Crystal, Space group, Functional, Result
SrCoAsO₆, "P312, #149", r²SCAN+U, hole eff. mass (ab plane) 2.8 m_e; effective hole mass along the crystallographic c axis 3.7 m_e
SeBr₃Cl, "Pmn2₁, #31", r²SCAN+rVV10, "a-axis hole mass mh,a 0.56 m_e; effective hole mass along the crystallographic c axis 1.6 m_e; mh* along b 6.8 m_e"
Sr₂HgP₂, "Cmc2₁, #36", r²SCAN+rVV10, "a-axis hole mass mh,a 0.19 m_e; mh* along b 0.76 m_e; effective hole mass along the crystallographic c axis 1.3 m_e"
Li₄Y₃NpSe₈, "R3̄m, #166", r2SCAN, hole eff. mass (ab plane) 2.1 m_e; effective hole mass along the crystallographic c axis 12 m_e
MgMn3O(PO4)3, P21/m, r²SCAN+U, mh* along b 10 m_e
TlPrP2Se6, P21/c, r²SCAN+rVV10, mh* (7° from a*) 1.0 m_e; mh* along b 2.2 m_e; effective mass of holes at 7° to the c-axis 2.7 m_e
Sr₂(CN₂)I₂, "C2/m, #12", r²SCAN+rVV10, hole effective mass at 3° from [101̄] 0.86 m_e; mh* along b 0.91 m_e; hole effective mass at 9° from [101] 3.3 m_e
Ra2ZnP2, Ibam, r²SCAN+rVV10, "effective hole mass along the crystallographic c axis 0.18 m_e; a-axis hole mass mh,a 2.1 m_e"
rhombohedral CrBr₃, -, r²SCAN+U+rVV10, hole eff. mass (ab plane) 5.2 m_e; effective hole mass along the crystallographic c axis 5.1 m_e
Pb₂SiS₄, "P2₁/c, #14", r2SCAN, hole effective mass at 19° from the c* axis 1.9 m_e; mh* along b 2.5 m_e; hole effective mass mh* at 19° from [100] 3.0 m_e
Ba₂CeThN₄, "P2/m, #10", r2SCAN, mh* along b 0.60 m_e; hole effective mass at 12° from [101] 0.71 m_e; hole effective mass at 10° from [101̄] 1.2 m_e
C8H9NO6, P-1, r²SCAN+rVV10, hole effective mass at 2° from [11̄0] 1.9 m_e; hole effective mass at 13° from [110] 34 m_e
La₂Se₃, "R3̄c, #167", r²SCAN+rVV10, hole eff. mass (ab plane) 3.3 m_e; effective hole mass along the crystallographic c axis 2.0 m_e
Ag₂CuHF₆, "Pmn2₁, #31", r2SCAN, "a-axis hole mass mh,a 1.5 m_e; effective hole mass along the crystallographic c axis 10 m_e; mh* along b 20 m_e"
KBa₂NpO₅, "Immm, #71", r2SCAN, mh* along b 15 m_e
Pb₃PoO₄Br₂, "Amm2, #38", r2SCAN, "mh* along b 0.87 m_e; a-axis hole mass mh,a 0.98 m_e; effective hole mass along the crystallographic c axis 16 m_e"
BiNb₃O₉, "P2₁/m, #11", r2SCAN, mh* along b 1.6 m_e; hole effective mass mh* at 32° from [100] 2.2 m_e; hole effective mass at 32° from the c* axis 3.4 m_e
BaCuSb, "I4₁md, #109", r²SCAN+rVV10, hole eff. mass (ab plane) 1.1 m_e; effective hole mass along the crystallographic c axis 0.22 m_e
Gd₄Mo₄O₁₁, "Pbam, #55", r²SCAN+U, effective hole mass along the crystallographic c axis 2.0 m_e
TlAg2VCl6, P1, r²SCAN+U+rVV10, effective mass of holes at 11° to the c-axis 1.1 m_e; hole effective mass at 10° from [11̄0] 1.8 m_e; hole effective mass at 5° from [111̄] 12 m_e
KHfON, "Pca2₁, #29", r2SCAN, "mh* along b 2.8 m_e; a-axis hole mass mh,a 3.3 m_e; effective hole mass along the crystallographic c axis 11 m_e"
FeCm₄OS₆, "P6₃mc, #186", r2SCAN, hole eff. mass (ab plane) 34 m_e; effective hole mass along the crystallographic c axis 5.6 m_e
Cu₂HfSeS₂, "C2/m, #12", r2SCAN, mh* along b 0.38 m_e; hole effective mass at 12° from [101] 1.7 m_e; effective mass of holes at 27° to the c-axis 4.8 m_e
CaGeBr, "R3̄m, #166", r²SCAN+rVV10, hole eff. mass (ab plane) 0.86 m_e; effective hole mass along the crystallographic c axis 0.41 m_e
CNS2F5, P-1, r²SCAN+rVV10, hole effective mass at 3° from [101] 5.9 m_e; hole effective mass at 31° from [101̄] 12 m_e; hole effective mass mh* at 11° from the b* axis 20 m_e
K₂P₂S₆, "Immm, #71", r²SCAN+rVV10, "a-axis hole mass mh,a 0.52 m_e; effective hole mass along the crystallographic c axis 1.1 m_e; mh* along b 11 m_e"
CaGa₂As₂, "P2/m, #10", r2SCAN, mh* (2° from a*) 0.24 m_e; mh* along b 0.64 m_e; effective mass of holes at 2° to the c-axis 8.7 m_e
Bi2WO6, P42/mnm, r2SCAN, hole eff. mass (ab plane) 1.9 m_e; effective hole mass along the crystallographic c axis 0.22 m_e
C₂₄H₁₆Cd₂N₁₄O₆, "P1̄, #2", r²SCAN+rVV10, "a-axis hole mass mh,a 0.80 m_e; effective mass of holes at 9° to the c-axis 30 m_e"
Ca₂AsN₃, "Cmce, #64", r2SCAN, "a-axis hole mass mh,a 0.53 m_e; effective hole mass along the crystallographic c axis 0.75 m_e"
AgHfVO5, C2/c, r2SCAN, hole effective mass at 10° from [101] 4.8 m_e; mh* along b 6.9 m_e; hole effective mass at 13° from [101̄] 7.8 m_e
Na₂Zn₃SnP₄, "Cm, #8", r2SCAN, mh* along b 0.19 m_e; effective hole mass along the crystallographic c axis 0.81 m_e; hole effective mass perpendicular to the bc plane 5.2 m_e